PBE gives Hf₃TiC₄ (space group No. 221) a unit cell volume of 96.50 Å³ and a number of formula units Z of 1.
r²SCAN predicts that PdIr₂O₆ (space group No. 150) has a unit cell volume (27 atoms) of 283.0 Å³.
r²SCAN gives SnGe₆C (space group No. 156) a unit cell volume (8 atoms) of 168.9 Å³.
r²SCAN predicts that HfZr₃Pd₂ (space group No. 99) has a unit cell volume (18 atoms) of 357.7 Å³ and a volume per atom of 19.87 Å³.
PET-OMat-S (machine-learned potential) predicts that LaFeO₃ (lanthanum orthoferrite) (space group No. 221) has a unit cell volume (Z = 1) of 61.78 Å³.
r²SCAN gives RbKSe (space group No. 216) a unit cell volume (Z = 4) of 489.2 Å³ and a volume per atom of 40.77 Å³.
rVV10 predicts that rock-salt sodium bromide has a unit cell volume (Z = 4) of 210.3 Å³.
SevenNet-l3i5 (machine-learned potential) predicts that CrFeH (space group Pmma) has a unit cell volume of 47.82 Å³ and a number of atoms in the cell of 6.
r2SCAN+rVV10 predicts that C₁₁H₈ClN₅O₇ (space group No. 2) has a unit cell volume of 649.0 Å³ and a number of atoms in the cell of 64.
PBE predicts that Ga₂Al₃P₃As₂ (space group No. 160) has a unit cell volume (hexagonal axes) of 657.9 Å³ and a number of formula units Z of 3.
r2SCAN+rVV10 gives Na2BiSb (space group P4/mmm) a unit cell volume (Z = 1) of 106.0 Å³.
r²SCAN gives Hf₅Si₃N (space group No. 193) a unit cell volume (18 atoms) of 291.1 Å³.
rVV10 gives 4H(a)-tantalum(IV) selenide a unit cell volume of 273.8 Å³, a number of formula units Z of 4 and a volume per atom of 22.81 Å³.
PBEsol predicts that NiCu₂In₃ (space group No. 156) has a unit cell volume (Z = 1) of 107.5 Å³ and a volume per atom of 17.92 Å³.
revPBE+D3(BJ) gives zinc-blende cadmium(II) telluride a unit cell volume of 273.3 Å³ and a number of atoms in the cell of 8.
PBEsol gives BaCrF₄ (space group No. 140) a unit cell volume of 397.7 Å³ and a number of formula units Z of 4.
Stillinger-Weber (force field) gives Hg₅ZnS₅Se (space group No. 3) a unit cell volume (12 atoms) of 295.9 Å³ and a volume per atom of 24.66 Å³.
r²SCAN predicts that Hf3Zr2Sn2 (space group C2/m) has a unit cell volume of 309.8 Å³ and a number of atoms in the cell of 14.
r2SCAN+SOC predicts that Sc2BiS4 (space group C2/m) has a unit cell volume (14 atoms) of 343.0 Å³.
r²SCAN gives pyrite-type cobalt phosphosulphide a unit cell volume of 157.9 Å³ and a number of atoms in the cell of 12.
r²SCAN gives NaGdIn₁₁Al₃F₂₄ (space group No. 65) a unit cell volume of 1460 Å³ and a number of formula units Z of 2.
r²SCAN predicts that Pb₄CdS₃Se₂ (space group No. 107) has a unit cell volume of 533.4 Å³, a number of formula units Z of 2 and a volume per atom of 26.67 Å³.
r²SCAN gives Zr₃PbC (space group No. 221) a unit cell volume of 96.55 Å³, a number of formula units Z of 1 and a volume per atom of 19.31 Å³.
r²SCAN gives Zr₄Pt₂C (space group No. 227) a unit cell volume (Z = 16) of 1990 Å³ and a volume per atom of 17.77 Å³.